Cs2CaCl2I2 (space group I4/mmm) by LDA (remark: doubtful: it includes the strain energy of another functional's geometry) → energy of formation -2.20 eV per atom
Ba2TiSiO6 (space group P-3m1, trigonal) by r2SCAN → energy of formation -3.12 eV per atom